Na2MnBr2Cl2 (space group Cmmm) was studied in r2SCAN+U+rVV10, where its valence-band separation Ev1 − Ev2 within the VBM spin channel equals 0.26 eV. Within PBEsol+DMFT, B2 CoGa (+6.75% shear strain between [001] and [110]) is found to have a theoretical VBM–CBM gap of 0.00 eV.